[r²SCAN] L12 HfIr3, (110) facet, top layer a half-occupied layer of Ir, then HfIr: outer atoms move out from slab middle (Ir) = -0.18 Å
[r²SCAN] tetragonal YVO4 (I41/amd), (100) facet, top layer O, then YVO2: outer atoms move out from slab middle (O) = -0.06 Å
[r²SCAN] rhombohedral ordered Sr0.5Ca0.5O (R-3m), (10-14) facet, top layer SrCaO2, then SrCaO2: outer atoms move out from slab middle (O) = -0.07 Å, outer atoms move out from slab middle (Sr) = 0.06 Å, outer atoms move out from slab middle (Ca) = -0.11 Å
[r2SCAN+rVV10] Pd2Te3 (P-3m1), (10-11) surface, ending in half a plane of Pd over Te, Te, Pd and Te: outer atoms move out from slab middle (Pd) = -0.39 Å
[r²SCAN] K6Pb2O5 (P-1), (101) surface, ending in KPbO over O: outer atoms move out from slab middle (O) = -0.26 Å, outer atoms move out from slab middle (Pb) = -0.06 Å, outer atoms move out from slab middle (K) = 0.00 Å
[r²SCAN] monoclinic BaSeO3 (P21/m), (001) facet, top layer O, then Se: outer atoms move out from slab middle (O) = -0.25 Å
[r²SCAN] trigonal ordered Sr0.5Ca0.5CuAs (P-3m1), (0001) facet, top layer a half-occupied layer of Sr, then CuAs (remark: The ionisation energy lies outside the usual range, so it may be wrong): outer atoms move out from slab middle (Sr) = -0.31 Å
[r²SCAN] orthorhombic Ce3Rh4Si4 (Immm), (107) facet, top layer Rh, then Rh and Si: outer atoms move out from slab middle (Rh) = -0.24 Å
[r²SCAN] monoclinic V8Cr2Ir (C2/m), (010) facet, top layer V8Cr2Ir, then V8Cr2Ir: outer atoms move out from slab middle (V) = -0.04 Å, outer atoms move out from slab middle (Cr) = -0.16 Å, outer atoms move out from slab middle (Ir) = -0.12 Å
[r²SCAN] hexagonal PrAuSn (P63/mmc), (10-10) facet, top layer a half-occupied layer of Pr, then AuSn: outer atoms move out from slab middle (Pr) = -0.48 Å
[r2SCAN+rVV10] LaSbTe (P4/nmm), (001) surface, ending in Te over La: outer atoms move out from slab middle (Te) = 0.11 Å
[r²SCAN] cubic Li3Au (Fm-3m), (111) facet, top layer a half-occupied layer of Li, then Li and Au: outer atoms move out from slab middle (Li) = -0.36 Å
[r²SCAN] LaMg2NbN4 (Pmn21), (230) surface, ending in half a plane of La2Mg4Nb2N6 over N: outer atoms move out from slab middle (N) = -0.09 Å, outer atoms move out from slab middle (Nb) = -0.01 Å, outer atoms move out from slab middle (Mg) = -0.28 Å, outer atoms move out from slab middle (La) = 0.11 Å
[r²SCAN] orthorhombic EuPdTl2 (Cmcm), (100) facet, top layer EuPdTl2, then EuPdTl2: outer atoms move out from slab middle (Eu) = -0.19 Å, outer atoms move out from slab middle (Pd) = -0.16 Å, outer atoms move out from slab middle (Tl) = 0.11 Å
[r2SCAN+rVV10] monoclinic Cs3SmP2S8 (P21/c), (001) facet, top layer Cs, then S: outer atoms move out from slab middle (Cs) = -0.09 Å
[r²SCAN] CuNbF6 (Fm-3m), (110) surface, ending in 2 F over CuNbF2: outer atoms move out from slab middle (F) = -0.02 Å
[r²SCAN] rhombohedral KAuF6 (R-3m), (01-12) facet, top layer F, then 2 F: outer atoms move out from slab middle (F) = -0.02 Å
[r²SCAN] monoclinic FeTi4S8 (C2/m), (11-1) facet, top layer 2 S, then 2 Ti: outer atoms move out from slab middle (S) = 0.13 Å
[r²SCAN] orthorhombic VCoSi (Pnma), (101) facet, top layer VSi, then V: outer atoms move out from slab middle (V) = -0.15 Å, outer atoms move out from slab middle (Si) = 0.08 Å
[r²SCAN] Sc2CoSi2 (C2/m), (20-1) surface, ending in Sc over ScSi: outer atoms move out from slab middle (Sc) = -0.16 Å
[r²SCAN] monoclinic Li3NbO4 (P2/c), (010) facet, top layer Li, then LiO2: outer atoms move out from slab middle (Li) = -0.49 Å
[r²SCAN] tetragonal CsAgF3 (I4/mcm), (101) facet, top layer a half-occupied layer of F, then a half-occupied layer of Ag, a half-occupied layer of F and CsF: outer atoms move out from slab middle (F) = -0.16 Å
[r²SCAN] rhombohedral CoNi4 (R-3m), (10-11) facet, top layer Ni, then Ni and Co: outer atoms move out from slab middle (Ni) = -0.12 Å
[r²SCAN] orthorhombic MgAlSi (Pnma), (100) facet, top layer Mg, then Al: outer atoms move out from slab middle (Mg) = -0.20 Å